DFT results

ZrAlC2 (space group P4/mmm) by DFT (LDA) → density of states within about 0.2 eV of the Fermi energy 0.575 states/eV per atom, mean magnitude of the group velocity on the Fermi surface 4.605 10⁵ m/s, G_VRH 114.1 GPa, Hill-averaged Young's modulus 289.4 GPa, stiffness matrix element C11 377.9 GPa, stiffness matrix element C12 141.5 GPa
HfTiB4 (hafnium titanium boride) (space group P6/mmm, hexagonal) by DFT-HSE06 → density of states within about 0.2 eV of the Fermi energy 0.101 states/eV per atom
RuCoIr6 intermetallic (space group P4/mmm, tetragonal), at 5 GPa by DFT (LDA) → density of states within about 0.2 eV of the Fermi energy 1.120 states/eV per atom
vanadium sesquioxide (V2O3) (space group Immm, orthorhombic) by DFT-HSE06 → density of states within about 0.2 eV of the Fermi energy 0.072 states/eV per atom
Ag5Cu3 intermetallic (space group P4/mmm, tetragonal) by rMS-RPBEl → density of states within about 0.2 eV of the Fermi energy 0.275 states/eV per atom
Mg3GaO (space group Pm-3m) by DFT (LDA) → density of states within about 0.2 eV of the Fermi energy 0.291 states/eV per atom
RuCoGa2 (space group Fm-3m), (110) surface, 6.2 Å film by HSE12s → density of states within about 0.2 eV of the Fermi energy 0.340 states/eV per atom, spin polarization near EF -1.04 %, maximum local spin moment 1.934 μ_B
Ta2SiSeTe (space group P3m1, trigonal), -1% uniaxial strain along [1-100] by DFT (LDA) → density of states within about 0.2 eV of the Fermi energy 0.269 states/eV per atom